Computed values

| Compound | Symmetry | System | Functional | Remark | net magnetic moment μ [Bohr magnetons per atom] |
|---|---|---|---|---|---|
| MgSn2F6 | R3 | - | rev-vdW-DF2 | - | 0.00 |
| Li2CdI4 | I-42m | - | r²SCAN+rVV10 | - | 0.00 |
| AgSbP2Se6 | P21 | - | r²SCAN | - | 0.00 |
| Y2CuO2Cl3 | P3m1 | - | r²SCAN+rVV10 | - | 0.00 |
| SrGaSn | P63/mmc | - | GGA-PBE | - | 0.00 |
| UO3 | P63/mmc | - | r²SCAN+D4 | - | 0.00 |
| Zn2NF | Pmc21 | - | r²SCAN | - | 0.00 |
| Ti2Ni4P3 | Amm2 | - | GGA-PBEsol | - | 0.00 |
| Nb4CrN5 | I4/mmm | (001) surface, 11.0 Å film | GGA-PBEsol | not the ground state; doubtful | 0.30 |
| SrCa(CO3)2 | Pmc21 | - | r²SCAN | - | 0.00 |
| ordered Ba0.25Sr0.25Ca0.5 | P4mm | - | r²SCAN | - | 0.00 |
| SrY4As4 | I4/mmm | - | r²SCAN+rVV10 | - | 0.06 |
| TlBH4 | Cmcm | - | r²SCAN | - | 0.00 |
| Ba6ZnSn3Nb2O18 | I4/mmm | - | r²SCAN | - | 0.00 |
| Mg2PI | R-3m | - | r²SCAN | - | 0.00 |
| gamma-Na2BeF4 | Pnma | - | r²SCAN0 | - | 0.00 |